Calculations on CuZnO2 (P4/mmm) with r2SCAN+rVV10 yield a unit cell volume (Z = 1) of 37.68 Å³.
Calculations on rock-salt InP (Fm-3m) with r²SCAN yield a volume of the unit cell of 166.3 Å³ and a number of formula units Z of 4.
Calculations on CuSn2TeS3 (R-3m) with r2SCAN+rVV10 yield a cell volume V (hexagonal axes) of 1012 Å³ and a number of formula units Z of 6.
Calculations on cadmium metal (Cd) (Fm-3m) with rSCAN yield a unit cell volume of 87.67 Å³, a number of atoms in the cell of 4 and a volume per atom of 21.92 Å³.
Calculations on CaLiH3 (Imma) with r²SCAN yield a volume of the unit cell of 194.4 Å³, a number of formula units Z of 4 and a volume per atom of 9.720 Å³.
With r²SCAN, we obtain for YZr4N4 (I4/m) a unit-cell volume of 252.2 Å³, a number of atoms in the cell of 18 and a volume per atom of 14.01 Å³.
With GGA-PBEsol, we obtain for BiCuK2I6 (Fm-3m) a cell volume (40 atoms) of 1569 Å³ and a volume per atom of 39.23 Å³.
Calculations on VTiGe (P4/nmm) with MS0 yield a unit cell volume (Z = 2) of 88.88 Å³.
Calculations on Zn7S2Se5 (R3m) with Stillinger-Weber (force field) yield a conventional cell volume (hexagonal axes, 42 atoms) of 920.5 Å³.
With r²SCAN, we obtain for LaSr2Si (Cmcm) a conventional cell volume (Z = 4) of 648.8 Å³.
With PET-MAD-S 1.6+D3(BJ) (machine-learned potential), we obtain for AlInScN3 (Imm2) a unit cell volume (12 atoms) of 127.5 Å³ and a volume per atom of 10.62 Å³.
With MACE-MPA-0 (machine-learned potential), we obtain for calcium metagermanate perovskite (Pnma) a cell volume V (20 atoms) of 215.5 Å³.
With r²SCAN, we obtain for In4Rh2Ru (I4/mmm) a unit-cell volume (Z = 2) of 257.6 Å³ and a volume per atom of 18.40 Å³.
With MACE-MPA-0 (machine-learned potential), we obtain for RhLaGe3 (I4mm) a unit cell volume of 202.6 Å³ and a number of atoms in the cell of 10.
With PET-OMat-S (machine-learned potential), we obtain for Ga3As2N (Cc) a unit cell volume (24 atoms) of 452.8 Å³.
Calculations on PdRb2H6 (Fm-3m) with DFT-LDA yield a unit cell volume (36 atoms) of 562.6 Å³ and a volume per atom of 15.63 Å³.